Simulation summary

CaLa2YIr (P4/mmm, no. 123)
functional: r²SCAN
width of the hyperbolic frequency range: 0.00 eV
avg. Im ε_inter for λ from 800 to 2500 nm: 30

Mg3Ag7Ga2 (I4/mmm, no. 139)
functional: r²SCAN
width of the hyperbolic frequency range: 0.00 eV
avg. Im ε_inter for λ from 800 to 2500 nm: 28

Mg6PdZn (I4/mmm, no. 139)
functional: r²SCAN
width of the hyperbolic frequency range: 0.00 eV
avg. Im ε_inter for λ from 800 to 2500 nm: 42

BaCuMgSe3 (Cmcm, no. 63)
functional: r²SCAN
width of the hyperbolic frequency range: 0.00 eV
avg. Im ε_inter for λ from 800 to 2500 nm: 7.1

Sc4Se3S2 (C2/m)
functional: r²SCAN
width of the hyperbolic frequency range: 0.00 eV
avg. Im ε_inter for λ from 800 to 2500 nm: 6.6

MgAu2Al (P4/mmm, no. 123)
functional: r²SCAN
width of the hyperbolic frequency range: 0.00 eV
avg. Im ε_inter for λ from 800 to 2500 nm: 34

Ba2Pd3CuSn4 (P-4m2, no. 115)
functional: r²SCAN
width of the hyperbolic frequency range: 0.00 eV
avg. Im ε_inter for λ from 800 to 2500 nm: 32

Ga3Bi (P63/mmc, no. 194)
functional: r²SCAN
width of the hyperbolic frequency range: 0.00 eV
avg. Im ε_inter for λ from 800 to 2500 nm: 80

MgBi3 (Imm2, no. 44)
functional: r2SCAN+rVV10
width of the hyperbolic frequency range: 0.00 eV
avg. Im ε_inter for λ from 800 to 2500 nm: 45

Sr2Mg6Au3 (P-62m, no. 189)
functional: r²SCAN
width of the hyperbolic frequency range: 0.00 eV
avg. Im ε_inter for λ from 800 to 2500 nm: 43

Cs3Y2ThS6 (C2/m, no. 12)
functional: r2SCAN+rVV10
width of the hyperbolic frequency range: 0.00 eV
avg. Im ε_inter for λ from 800 to 2500 nm: 0.65

Ca2Pt2Sn3 (C2/m, no. 12)
functional: r²SCAN
width of the hyperbolic frequency range: 0.00 eV
avg. Im ε_inter for λ from 800 to 2500 nm: 35